First-principles data

| Formula | Symmetry | System | Method | Mobility of holes at 300 K by AMSET along the second-best axis [cm²/(V s)] | Share of polar phonons in the pure crystal's scattering of holes at 300 K [%] | Mobility with 10¹⁸ holes per cm³ at 300 K by AMSET [cm²/(V s)] | Conductivity with 10¹⁸ holes per cm³ at 300 K by AMSET [S/cm] | Peak figure of merit with holes at 300 K for an assumed lattice | Holes' deformation potential [eV] |
|---|---|---|---|---|---|---|---|---|---|
| CaGa2N2 | R-3m | temperature: 300, carriers: holes, doping: 18 | r2SCAN meta-GGA | 69 | 93 | 193 | 31 | 0.29 | 3.4 |